DFT results

At the DFT-r2SCAN level, CuMg2I2Br3 (space group P2_1/m) shows a unit cell volume of 493.1 Å³ and a number of atoms in the cell of 16.
According to DFT-r2SCAN, BaMgPt2Ag2 (space group Cmmm) has a cell volume V of 256.2 Å³ and a number of formula units Z of 2.
According to PET-OMat-S (machine-learned potential), SnCdZn2O4 (space group Amm2) has a unit cell volume (16 atoms) of 254.9 Å³.
According to SG4, Y3Sb2Se (space group Immm) has a volume of the conventional unit cell of 320.8 Å³ and a number of formula units Z of 2.
According to MACE-MPA-0 (machine-learned potential), Cr3Si-type V3Pt has a volume of the unit cell (Z = 2) of 111.1 Å³ and a volume per atom of 13.88 Å³.
According to DFT (LDA), wurtzite BP (space group P63mc) has a conventional cell volume (4 atoms) of 45.52 Å³.
According to r2SCAN+D3(BJ), C14H14Cl2N2O4Pt (space group C2/c) has a conventional cell volume (Z = 4) of 1577 Å³.
According to DFT-PBEsol, Fe2PdNi (space group P3m1) has a unit cell volume of 48.47 Å³ and a number of atoms in the cell of 4.
According to r2SCAN+U, Cs2NiInO4 (space group Cmc2_1) has a unit-cell volume (Z = 4) of 663.4 Å³ and a volume per atom of 20.73 Å³.
At the r2SCAN+rVV10 level, Mn2Co2Pd2GaAl (space group P-4m2) shows a unit-cell volume of 104.6 Å³ and a number of formula units Z of 1.
At the DFT-HSE06 level, InAl6P6As (space group R3m) shows a unit cell volume (hexagonal axes) of 905.0 Å³ and a number of atoms in the cell of 42.
According to DFT-r2SCAN, BaMg2P2O8 (space group P-3) has a unit-cell volume of 198.2 Å³ and a number of formula units Z of 1.
According to MACE-MPA-0 (machine-learned potential), ReMo2Mn (space group F-43m) (remark: not the ground state) has a conventional cell volume (16 atoms) of 234.4 Å³.
At the DFT-PBEsol level, KSc3O4 (space group R-3m) shows a unit cell volume (hexagonal axes, Z = 3) of 289.0 Å³ and a volume per atom of 12.04 Å³.
At the r2SCAN+rVV10 level, Rb4Au3Br (space group Im-3m) shows a unit cell volume of 531.0 Å³, a number of formula units Z of 2 and a volume per atom of 33.19 Å³.
At the r2SCAN+rVV10 level, Pd8GeS (space group P-4) shows a unit cell volume (Z = 1) of 149.3 Å³.